Computed values

DFT (PBE) run on Rb3MgH5 (rubidium magnesium hydride) in I4/mcm finished: net spin moment = 0.00 μ_B/atom
DFT (r2SCAN) run on IrOsO4 in Pmmm finished: net spin moment = 0.00 μ_B/atom
r2SCAN+rVV10 run on ZnTe (zinc telluride) in P-3m1 finished: net spin moment = 0.00 μ_B/atom
r2SCAN+U run on CoAsO4 in Cmcm finished: net spin moment = 0.00 μ_B/atom
DFT (r2SCAN) run on FeNiPt2 intermetallic in P4/mmm finished: net spin moment = 1.29 μ_B/atom
r2SCANh run on rock-salt BaS in Fm-3m finished: net spin moment = 0.00 μ_B/atom
DFT (r2SCAN) run on Sc3Os2Si (scandium osmium silicide) in Fd-3m (remark: the magnetic order is undecided) finished: net spin moment = 0.09 μ_B/atom
DFT (r2SCAN) run on NaVO(PO4) in P21/c finished: net spin moment = 0.00 μ_B/atom
r2SCAN+rVV10 run on KAlAs2S5 in C2 finished: net spin moment = 0.00 μ_B/atom
r2SCAN+rVV10 run on PdSeS in P3m1 finished: net spin moment = 0.00 μ_B/atom
r2SCAN+U run on Ni2V4O13 in P-1 (remark: the magnetic order is undecided) finished: net spin moment = 0.11 μ_B/atom
r2SCAN+U run on LiFe2F6 (lithium iron fluoride) in P321 finished: net spin moment = 0.63 μ_B/atom
DFT (r2SCAN) run on MgFe3Ni3P4 (magnesium iron nickel phosphide) in P-6m2 finished: net spin moment = 0.00 μ_B/atom
PBE+U run on BaCuV2F11 (barium copper vanadium fluoride) in I4/m finished: net spin moment = 0.13 μ_B/atom
DFT (r2SCAN) run on U2Pd2Sn in P4/mbm finished: net spin moment = 0.00 μ_B/atom
r2SCAN+rVV10 run on SrCu2GeSe4 in Ama2 finished: net spin moment = 0.00 μ_B/atom
DFT (r2SCAN) run on Ca3AsCl3 in I4132 finished: net spin moment = 0.00 μ_B/atom
DFT (r2SCAN) run on Li2MgSiPo4 in I-4 finished: net spin moment = 0.00 μ_B/atom
r2SCAN+rVV10 run on BaSeS in C2/m finished: net spin moment = 0.00 μ_B/atom
DFT (r2SCAN) run on CsAu2Ga intermetallic in R-3m finished: net spin moment = 0.00 μ_B/atom
HSEsol run on Rb2PdI4Br2 in I4/mmm finished: net spin moment = 0.00 μ_B/atom
r2SCAN+rVV10 run on ordered Cs2Mg0.5Cd0.5Se2 in I222 finished: net spin moment = 0.00 μ_B/atom
DFT (r2SCAN) run on Ag4SiSe4 in P-43m finished: net spin moment = 0.00 μ_B/atom
r2SCAN+U run on FeVO3 (iron vanadium oxide) in R32 finished: net spin moment = 0.60 μ_B/atom [observed: FeVO3 (phase not stated): saturation moment per atom 0.03 μB (4.2 K, at 11 kG, weak net moment, vibrating coil magnetometer)]
DFT (PBEsol) run on Y2O3 (yttrium oxide) in R-3c finished: net spin moment = 0.00 μ_B/atom
r2SCAN+rVV10 run on Eu3(BO3)(PO4) in R3m (remark: the magnetic order is undecided) finished: net spin moment = 1.75 μ_B/atom
DFT (r2SCAN) run on LiTbMo2O8 in I-4 (remark: 4f moments left out) finished: net spin moment = 0.00 μ_B/atom
r2SCAN+U run on Li5Co3O8 (lithium cobalt oxide) in P2/m finished: net spin moment = 0.00 μ_B/atom
DFT (r2SCAN) run on SnF2 (tin fluoride) in Fm-3m finished: net spin moment = 0.00 μ_B/atom
DFT (r2SCAN) run on ordered Sc0.5Al0.5N in R-3m finished: net spin moment = 0.00 μ_B/atom
DFT (r2SCAN) run on RbWO3F in Cm finished: net spin moment = 0.00 μ_B/atom
r2SCAN+rVV10 run on Na3N (sodium nitride) in P4/nmm finished: net spin moment = 0.00 μ_B/atom